First-principles data

Formula & Space group & Method & m$_{e}$* [m0] \\
\hline
Zr$_{2}$TiSiO$_{8}$ & C222 & DFT (PBEsol) & 1.09 \\